| formula | functional | unit cell volume [Å³] | number of atoms in the cell | volume per atom [Å³] |
|---|---|---|---|---|
| hexagonal-diamond Ge | PET-MAD-S 1.6 (machine-learned potential) | 92.13 | 4 | 23.03 |